Computed values

Within r²SCAN, Ni2CuZn9 (P-1) is found to have a volume of the unit cell of 154.8 Å³ and a number of formula units Z of 1.